Simulation summary

We ran r2SCAN with HSE06 band edges on the Si(Cu) defect in wurtz-stannite CdCu2Se4Si (in the growth that favours it most) (remark: further charges may be stable) and found that its defect formation energy of the +3 charge state for E_F at the valence band edge is 1.19 eV, its defect formation energy of the +2 charge state for E_F at the valence band edge is 1.54 eV, its defect formation energy of the +1 charge state for E_F at the valence band edge is 1.75 eV, its defect formation energy of the 0 charge state for E_F at the valence band edge is 3.20 eV and its defect formation energy of the -1 charge state for E_F at the valence band edge is 4.83 eV.
When the S(O) defect in Ag6Mo10O33 (P-1, triclinic) (site 2i at 0.04 0.62 0.63, in equilibrium with the phases into which the crystal would decompose) is calculated with r2SCAN with HSE06 band edges (remark: further charges may be stable), the defect formation energy of the +2 charge state for E_F at the valence band edge is 3.03 eV, the defect formation energy of the +1 charge state for E_F at the valence band edge is 3.34 eV and the defect formation energy of the 0 charge state for E_F at the valence band edge is 4.15 eV.
When the C(N) defect in zinc diazide (P21/c, monoclinic) (site 4e at 0.41 0.57 0.82, in equilibrium with the phases into which the crystal would decompose) is calculated with r2SCAN+rVV10 with HSE06 band edges, the defect formation energy of the +1 charge state for E_F at the valence band edge is 2.02 eV, the defect formation energy of the 0 charge state for E_F at the valence band edge is 1.09 eV and the defect formation energy of the -1 charge state for E_F at the valence band edge is 2.60 eV.
When the Sr(Ag) defect in AgBiCl2S (Cmcm, orthorhombic) (in the growth that favours it most) is calculated with r2SCAN with HSE06 band edges, the defect formation energy of the +1 charge state for E_F at the valence band edge is -0.02 eV, the defect formation energy of the 0 charge state for E_F at the valence band edge is 1.94 eV and the defect formation energy of the -1 charge state for E_F at the valence band edge is 4.14 eV.
We ran r2SCAN with HSE06 band edges on the Be(B) defect in Ag2BGaO4 (I-4, tetragonal) (in equilibrium with the phases into which the crystal would decompose) (remark: further charges may be stable) and found that its defect formation energy of the 0 charge state for E_F at the valence band edge is 0.70 eV and its defect formation energy of the -1 charge state for E_F at the valence band edge is 1.90 eV.
We ran r2SCAN with HSE06 band edges on the Hf(Y) defect in rock-salt yttrium mononitride (in the growth that favours it most) (remark: further charges may be stable; Its formation energy is below zero at every Fermi level, so either the crystal takes up this defect in bulk, or a competing phase that would limit it isn't listed) and found that its defect formation energy of the +1 charge state for E_F at the valence band edge is -1.53 eV and its defect formation energy of the 0 charge state for E_F at the valence band edge is -0.43 eV.
We ran r2SCAN with HSE06 band edges on the O(i) defect in C2A (Fmmm, orthorhombic) (in the growth that favours it most) (remark: further charges may be stable) and found that its defect formation energy of the 0 charge state for E_F at the valence band edge is 2.13 eV, its defect formation energy of the -1 charge state for E_F at the valence band edge is 4.31 eV and its defect formation energy of the -2 charge state for E_F at the valence band edge is 6.59 eV.
When the Mn(Zn) defect in SSeZn2 (P3m1, trigonal) (site 1b at 1/3 2/3 0.48, in the growth that favours it most) is calculated with r2SCAN with HSE06 band edges, the defect formation energy of the -1 charge state for E_F at the valence band edge is 3.51 eV.
We ran r2SCAN+rVV10 with HSE06 band edges on the Se(i) defect in Cd2SSe (P3m1, trigonal) (in the growth that favours it most) and found that its defect formation energy of the +2 charge state for E_F at the valence band edge is 0.94 eV, its defect formation energy of the +1 charge state for E_F at the valence band edge is 1.07 eV, its defect formation energy of the 0 charge state for E_F at the valence band edge is 1.53 eV, its defect formation energy of the -1 charge state for E_F at the valence band edge is 3.98 eV and its defect formation energy of the -2 charge state for E_F at the valence band edge is 5.38 eV.
When the C(As) defect in As4CdGa4Se (R3m, rhombohedral) (site 3a at 0 0 0.85, in the growth that favours it most) is calculated with r2SCAN with HSE06 band edges, the defect formation energy of the 0 charge state for E_F at the valence band edge is 2.31 eV and the defect formation energy of the -1 charge state for E_F at the valence band edge is 2.35 eV.
When the Va(S) defect in ClInS4Sb2 (C2/m, monoclinic) (site 4i at 0.04 0 0.22, in the growth that favours it most) is calculated with r2SCAN+rVV10 with HSE06 band edges (remark: further charges may be stable), the defect formation energy of the +2 charge state for E_F at the valence band edge is -1.23 eV, the defect formation energy of the +1 charge state for E_F at the valence band edge is 0.25 eV, the defect formation energy of the 0 charge state for E_F at the valence band edge is 1.51 eV, the defect formation energy of the -1 charge state for E_F at the valence band edge is 3.14 eV and the defect formation energy of the -2 charge state for E_F at the valence band edge is 4.34 eV.
When N on Te's site in Cu2CdSiTeSe3 (Cm) (in the growth that favours it most) is calculated with r2SCAN with HSE06 band edges, the defect formation energy of the 0 charge state for E_F at the valence band edge is 3.48 eV and the defect formation energy of the -1 charge state for E_F at the valence band edge is 3.54 eV.
When Eu on Tl's site in TlAlSiO4 (Pnma) (in the growth that favours it most) is calculated with r2SCAN with HSE06 band edges (remark: further charges may be stable), the defect formation energy of the +2 charge state for E_F at the valence band edge is -4.19 eV and the defect formation energy of the +1 charge state for E_F at the valence band edge is -2.65 eV.
We ran r2SCAN with HSE06 band edges on the Sb(Sn) defect in stannite copper zinc tin selenide (in the growth that favours it most) and found that its defect formation energy of the +1 charge state for E_F at the valence band edge is 0.42 eV, its defect formation energy of the 0 charge state for E_F at the valence band edge is 0.83 eV and its defect formation energy of the -1 charge state for E_F at the valence band edge is 1.71 eV.
We ran r2SCAN with HSE06 band edges on the Va(O) defect in silver(I) permanganate (P21/c, monoclinic) (site 4e at 0.2 0.65 0.09, in equilibrium with the phases into which the crystal would decompose) (remark: further charges may be stable) and found that its defect formation energy of the +2 charge state for E_F at the valence band edge is 0.28 eV, its defect formation energy of the +1 charge state for E_F at the valence band edge is 0.54 eV and its defect formation energy of the 0 charge state for E_F at the valence band edge is 1.82 eV.
We ran r2SCAN with HSE06 band edges on the Al(Sn) defect in BaO8P2Sn (C2/m, monoclinic) (in the growth that favours it most) (remark: further charges may be stable) and found that its defect formation energy of the -1 charge state for E_F at the valence band edge is 2.74 eV.